Th3Au2Si4 (thorium gold silicide) [C2/m, #12] / r²SCAN / nearest-neighbour Si–Si distance: 2.35 Å / closest Au–Si contact distance: 2.45 Å / closest Th–Si contact distance: 3.10 Å
C8H15N3O3S [P-1, #2] / r2SCAN+rVV10 / closest H–N contact distance: 1.02 Å / closest C–H contact distance: 1.09 Å / closest O–N contact distance: 1.25 Å / closest C–N contact distance: 1.32 Å / nearest-neighbour C–C distance: 1.35 Å / closest C–S contact distance: 1.73 Å
Ti4MnFe intermetallic [P4/mmm, #123] / r²SCAN / closest Ti–Mn contact distance: 2.56 Å / closest Ti–Fe contact distance: 2.58 Å
Ti4TaBi2 intermetallic [I4/mcm, #140] / r²SCAN / nearest-neighbour Ta–Ta distance: 2.64 Å / closest Ti–Ta contact distance: 2.74 Å / closest Ti–Bi contact distance: 2.93 Å
BaCoNiP2 (barium cobalt nickel phosphide) [I-4m2, #119] / r²SCAN / closest Co–P contact distance: 2.23 Å / closest Ni–P contact distance: 2.23 Å / closest Ba–P contact distance: 3.33 Å
ScRh6Ge4 (scandium rhodium germanide) [P-6m2, #187] / r²SCAN / closest Rh–Ge contact distance: 2.42 Å / closest Sc–Ge contact distance: 3.05 Å
BaAu2ZnGa intermetallic [I-4m2, #119] / r²SCAN / closest Au–Ga contact distance: 2.63 Å / closest Au–Zn contact distance: 2.63 Å / closest Ba–Au contact distance: 3.54 Å
BaGeF6 [R-3, #148] / r²SCAN / closest Ge–F contact distance: 1.80 Å / closest Ba–F contact distance: 2.80 Å
Rb3KMg2F9 (rubidium potassium magnesium fluoride) [P-3m1, #164] / r²SCAN / closest Mg–F contact distance: 1.96 Å / closest K–F contact distance: 2.49 Å / closest Rb–F contact distance: 2.96 Å
HgGaPaBr6 (mercury gallium protactinium bromide) [P-31c, #163] / r2SCAN+rVV10 / closest Pa–Br contact distance: 2.72 Å / closest Ga–Br contact distance: 3.03 Å / closest Hg–Br contact distance: 3.40 Å
Cs2KLuCl6 [Fm-3m] / r2SCAN+rVV10 / closest Lu–Cl contact distance: 2.56 Å / closest K–Cl contact distance: 2.92 Å / closest Cs–Cl contact distance: 3.88 Å
BaCuTaS4 [P21/m] / r2SCAN+rVV10 / closest Ta–S contact distance: 2.25 Å / closest Cu–S contact distance: 2.27 Å / closest Ba–S contact distance: 3.13 Å